Calculations on tetragonal Al5Pt4Ni (space group P4/mmm, #123) with DFT-PBEsol yield a unit cell volume of 138.2 Å³ and a number of formula units Z of 1.
With DFT-PBEsol, we obtain for β-Mg2P2O7 (space group C2/m) a cell volume V (22 atoms) of 236.3 Å³.
With DFT-r2SCAN, we obtain for orthorhombic NiPtSi2 (space group Pmn21, #31) a conventional cell volume of 108.8 Å³, a number of atoms in the cell of 8 and a volume per atom of 13.60 Å³.
With DFT-PBEsol, we obtain for monoclinic ScLaO3 (space group C2/m, #12) a conventional cell volume of 319.2 Å³ and a number of formula units Z of 4.
With SOGGA11-X, we obtain for KTlBr2 (space group R-3m) a conventional cell volume (hexagonal axes, Z = 3) of 453.5 Å³.
Calculations on CdInGe (space group F-43m) with DFT-r2SCAN yield a unit cell volume of 300.7 Å³ and a number of formula units Z of 4.
With DFT-PBE, we obtain for rhombohedral CoTi5 (space group R-3m, #166) a unit cell volume (hexagonal axes) of 288.5 Å³ and a number of formula units Z of 3.
With PET-OMAD-S (machine-learned potential), we obtain for TaRu2 (space group I41/amd) a volume of the conventional unit cell (Z = 8) of 352.6 Å³.
Calculations on monoclinic GeSi11 (space group Cm, #8) with DFT-PBE yield a cell volume V of 496.1 Å³, a number of atoms in the cell of 24 and a volume per atom of 20.67 Å³.
Calculations on monoclinic GaMnTe2I (space group P2/m, #10) with DFT-PBEsol (remark: doubtful: it relaxed to a cell whose proportions differ from the given one's by over 8%) yield a volume of the unit cell (5 atoms) of 144.6 Å³ and a volume per atom of 28.92 Å³.
With SevenNet-l3i5+D3(BJ) (machine-learned potential), we obtain for monoclinic AuPS2 (space group Pm, #6) (remark: doubtful: it relaxed to a cell whose proportions differ from the given one's by over 8%) a unit-cell volume of 81.13 Å³, a number of formula units Z of 1 and a volume per atom of 20.28 Å³.
Calculations on Rb2AgAuSe2 (space group P2/m) with DFT-r2SCAN yield a unit cell volume (6 atoms) of 193.9 Å³ and a volume per atom of 32.31 Å³.
Calculations on hexagonal Al6Ga2Mn (space group P-62m, #189) with DFT-HSE06 yield a cell volume of 139.9 Å³ and a number of atoms in the cell of 9.
Calculations on cubic Ni20La3P6 (space group Fm-3m, #225) with DFT-PBE yield a cell volume V of 1501 Å³ and a number of atoms in the cell of 116.
Calculations on PbAl2Te3 (space group P-3m1) with rVV10 yield a cell volume (Z = 2) of 410.4 Å³.
With mBEEF, we obtain for cubic CdSr3S4 (space group Pm-3m, #221) a volume of the conventional unit cell of 211.8 Å³, a number of atoms in the cell of 8 and a volume per atom of 26.48 Å³.
Calculations on Mg3SbAs (space group R-3) with r2SCAN+rVV10 yield a volume of the unit cell (hexagonal axes) of 744.3 Å³ and a number of atoms in the cell of 30.
With DFT (LDA), we obtain for CdI2-type HfS2 a unit cell volume (Z = 1) of 62.08 Å³ and a volume per atom of 20.69 Å³.
With DFT-PBEsol, we obtain for cubic In3Mg (space group Pm-3m, #221) a volume of the unit cell of 95.69 Å³ and a number of formula units Z of 1.
Calculations on CsH2AsO4 (space group P21/m) with MACE-MPA-0+D3(BJ) (machine-learned potential) yield a cell volume (Z = 2) of 252.8 Å³.
Calculations on hexagonal BaCO3 (space group P63mc, #186) with DFT-r2SCAN yield a conventional cell volume (Z = 2) of 151.4 Å³ and a volume per atom of 15.14 Å³.
Calculations on tetragonal Ba3STe2 (space group I4/mmm, #139) with SCAN+rVV10 yield a volume of the conventional unit cell of 478.5 Å³, a number of atoms in the cell of 12 and a volume per atom of 39.87 Å³.
With DFT-r2SCAN, we obtain for Ca4ScS5 (space group I4/mmm) a unit cell volume of 436.6 Å³ and a number of formula units Z of 2.
Calculations on monoclinic Bi2SnCs2 (space group C2/m, #12) with r2SCAN+rVV10 yield a unit cell volume of 856.0 Å³, a number of atoms in the cell of 20 and a volume per atom of 42.80 Å³.